DFT results

At the r2SCAN level, CaCu2O4 in I41/a, No. 88 shows a magnetic moment of 0.00 μB per atom.

At the r2SCAN level, LuTaN2 in P63/mmc, No. 194 shows a magnetic moment of 0.00 μB per atom.

According to r2SCAN, orthorhombic perovskite CaZrS3 has a magnetic moment of 0.00 μB per atom.

According to r2SCAN, K2NiAs2 in Cmcm has a magnetic moment of 0.10 μB per atom.

According to r2SCAN+rVV10, KAg2Cl3 in Immm, No. 71 has a magnetic moment of 0.00 μB per atom.

According to r2SCAN, LiV2O4 in P2/m has a magnetic moment of 0.43 μB per atom.

At the r2SCAN level, Rb2Zr4O9 in R-3m, No. 166 shows a magnetic moment of 0.00 μB per atom.

At the r2SCAN+rVV10 level, fluorite-type CoF2 shows a magnetic moment of 0.00 μB per atom.

According to r2SCAN, Ag3TeI in R3 has a magnetic moment of 0.00 μB per atom.

At the PBE level, Hf2TaB6 in P6/mmm, No. 191 shows a magnetic moment of 0.00 μB per atom.

According to PBE, Cr8NiZn in P4mm, No. 99 has a magnetic moment of 0.01 μB per atom.

According to PBEsol, NdPtSb in P63mc, No. 186 (remark: 4f moments left out) has a magnetic moment of 0.00 μB per atom.

According to r2SCAN, La3TaBi2As3 in P63/mcm, No. 193 has a magnetic moment of 0.00 μB per atom.

According to vdW-DF-cx, Tm2PtO2Se2Cl2 in P-3m1, No. 164 (remark: 4f moments left out) has a magnetic moment of 0.00 μB per atom.

According to r2SCAN, NaTcO4 in I-42m, No. 121 has a magnetic moment of 0.00 μB per atom.

According to r2SCAN, Y3Sb5O12 in I-43m, No. 217 has a magnetic moment of 0.00 μB per atom.

According to r2SCAN+rVV10, RbYTe2 in P63/mmc has a magnetic moment of 0.00 μB per atom.

At the r2SCAN+rVV10 level, KAgCl2 in Pmn21 shows a magnetic moment of 0.00 μB per atom.

According to r2SCAN, LiO3 in Fdd2 has a magnetic moment of 0.25 μB per atom.

According to r2SCAN, AcPtAu in P-6m2 has a magnetic moment of 0.00 μB per atom.

At the r2SCAN level, Zr7Sn in P-6m2 shows a magnetic moment of 0.00 μB per atom.

At the r2SCAN level, SrS2 in I4/mcm shows a magnetic moment of 0.00 μB per atom.

According to r2SCAN, NbBe12 in I4/mmm, No. 139 has a magnetic moment of 0.00 μB per atom.

According to r2SCAN+U, Co4Mn11O24 in Pmn21 (remark: the magnetic order is undecided) has a magnetic moment of 0.64 μB per atom.

At the r2SCAN+U level, MnTcI2Br4 in P1, No. 1 (remark: the magnetic order is undecided) shows a magnetic moment of 0.00 μB per atom.

According to r2SCAN+rVV10, AuSi3P3 in R3m, No. 160 has a magnetic moment of 0.00 μB per atom.

At the optB86b-vdW level, BaRhSi in Pnma, No. 62 shows a magnetic moment of 0.00 μB per atom.

According to r2SCAN, LiCaCo4Si4 in P4/mmm, No. 123 has a magnetic moment of 0.00 μB per atom.

According to r2SCAN, Ti6Nb7Mo3Cu2 in P4mm has a magnetic moment of 0.00 μB per atom.

At the r2SCAN level, Sr2GeTeSe3 in Ama2, No. 40 shows a magnetic moment of 0.00 μB per atom.

According to PBE, ThOF2 in P63/mmc, No. 194 has a magnetic moment of 0.00 μB per atom.

At the r2SCAN level, V5O11 in P-1 shows a magnetic moment of 0.19 μB per atom.